DFT results

With r²SCAN, we obtain for Pd₈Au₂Ge in C2/m a nearest-neighbour bond length d(Pd–Ge) of 2.49 Å, a NN Pd–Pd separation of 2.67 Å and a nearest-neighbour bond length d(Pd–Au) of 2.71 Å. Calculations on calcium diazenide in C2/c with r²SCAN yield a NN N–N separation of 1.25 Å and a nearest-neighbour bond length d(Ca–N) of 2.31 Å. Calculations on CmS₂ in P2₁/c with r²SCAN yield a NN S–S separation of 2.14 Å and a Cm–S nearest-neighbor distance of 2.81 Å. Calculations on Ba2Ti3Ir4O18 in P21/c with r²SCAN yield a nearest-neighbour bond length d(Ti–O) of 1.81 Å, a nearest-neighbour bond length d(Ir–O) of 1.84 Å and a nearest-neighbour bond length d(Ba–O) of 2.77 Å. With r²SCAN, we obtain for CuAgSb in I4/mmm a nearest-neighbour bond length d(Cu–Ag) of 2.71 Å and a nearest-neighbour bond length d(Cu–Sb) of 2.74 Å. Calculations on Sr₄Ir in Cmce with r2SCAN+rVV10 yield a nearest-neighbour bond length d(Sr–Ir) of 2.86 Å. With r²SCAN, we obtain for TiTaGaN in P-6m2 a nearest-neighbour bond length d(Ti–N) of 2.07 Å, a nearest-neighbour bond length d(Ta–N) of 2.18 Å, a nearest-neighbour bond length d(Ti–Ga) of 2.76 Å and a nearest-neighbour bond length d(Ta–Ga) of 2.80 Å. With r²SCAN, we obtain for ScRhCuAu in Pmmm a nearest-neighbour bond length d(Cu–Au) of 2.69 Å and a nearest-neighbour bond length d(Sc–Rh) of 2.69 Å. With r²SCAN, we obtain for CsFeRuAs₂ in I4̄m2 a nearest-neighbour bond length d(Fe–As) of 2.42 Å, a nearest-neighbour bond length d(Ru–As) of 2.42 Å and a nearest-neighbour bond length d(Cs–As) of 3.66 Å. With r²SCAN, we obtain for ordered Mg₀.₅Zn₀.₅Al₃ in Amm2 a nearest-neighbour bond length d(Zn–Al) of 2.80 Å, a NN Al–Al separation of 2.82 Å and a nearest-neighbour bond length d(Mg–Zn) of 2.83 Å. With r²SCAN, we obtain for TbNi4As2 in P42/mnm a nearest-neighbour bond length d(Ni–As) of 2.38 Å and a nearest-neighbour bond length d(Tb–As) of 2.87 Å. Calculations on HfTa₂Sn in P2₁/m with r²SCAN yield a NN Ta–Ta separation of 2.85 Å, a nearest-neighbour bond length d(Ta–Sn) of 2.86 Å and a nearest-neighbour bond length d(Hf–Sn) of 2.91 Å. Calculations on Y₇PS₅ in C2/m with r²SCAN yield a nearest-neighbour bond length d(Y–S) of 2.70 Å and a nearest-neighbour bond length d(Y–P) of 2.81 Å. With r²SCAN, we obtain for YBi₂O₄Se in P4/mmm a nearest-neighbour bond length d(Bi–O) of 2.23 Å, a nearest-neighbour bond length d(Y–O) of 2.37 Å and a nearest-neighbour bond length d(Bi–Se) of 3.44 Å. Calculations on HfPd₆Sn in P4/mmm with r²SCAN yield a nearest-neighbour bond length d(Hf–Pd) of 2.80 Å, a NN Pd–Pd separation of 2.80 Å and a nearest-neighbour bond length d(Pd–Sn) of 2.82 Å. With r²SCAN, we obtain for Rb₃NaZn₂F₉ in P3̄m1 a nearest-neighbour bond length d(Zn–F) of 1.94 Å, a nearest-neighbour bond length d(Na–F) of 2.25 Å and a nearest-neighbour bond length d(Rb–F) of 2.88 Å. Calculations on Ba3CdNb2O9 in P-3m1 with r²SCAN yield a nearest-neighbour bond length d(Nb–O) of 1.91 Å, a nearest-neighbour bond length d(Cd–O) of 2.25 Å and a nearest-neighbour bond length d(Ba–O) of 2.91 Å. With r2SCAN+U+rVV10, we obtain for VOI₂ in Immm a nearest-neighbour bond length d(V–O) of 1.81 Å and a nearest-neighbour bond length d(V–I) of 2.78 Å. With r2SCAN+rVV10, we obtain for Cs₂USe₂Br₂ in I4/mmm a nearest-neighbour bond length d(U–Se) of 2.76 Å, a nearest-neighbour bond length d(U–Br) of 2.92 Å and a nearest-neighbour bond length d(Cs–Br) of 3.61 Å. Calculations on chromium antimony trisulfide in P2₁/m with r2SCAN+rVV10 yield a nearest-neighbour bond length d(Cr–S) of 2.40 Å and a nearest-neighbour bond length d(Sb–S) of 2.49 Å. Calculations on MgMn₂WO₆ in P2₁/c with r2SCAN+U yield a nearest-neighbour bond length d(W–O) of 1.91 Å, a nearest-neighbour bond length d(Mg–O) of 2.04 Å and a nearest-neighbour bond length d(Mn–O) of 2.12 Å. With r²SCAN, we obtain for TiPt₂ in Immm a nearest-neighbour bond length d(Ti–Pt) of 2.72 Å. With r²SCAN, we obtain for RhIrCu in P4/nmm a NN Cu–Cu separation of 2.47 Å, a nearest-neighbour bond length d(Rh–Cu) of 2.61 Å and a nearest-neighbour bond length d(Rh–Ir) of 2.68 Å. With r2SCAN+U, we obtain for Sr₂CeCrO₆ in P2₁/c a nearest-neighbour bond length d(Cr–O) of 1.90 Å, a nearest-neighbour bond length d(Ce–O) of 2.18 Å and a nearest-neighbour bond length d(Sr–O) of 2.55 Å.